Simulation summary

| Compound | Symmetry | Functional | Remark | Total magnetic moment per formula unit [μB] |
|---|---|---|---|---|
| rock-salt RbF | Fm-3m | PBE | - | 0.00 |
| Ta6CN2 | P312 | rev-vdW-DF2 | - | 0.00 |
| Co5Pd | R32 | PBEsol | - | 8.67 |
| CoNi2Ru | P3m1 | r2SCAN | another spin order may be lower | 3.10 |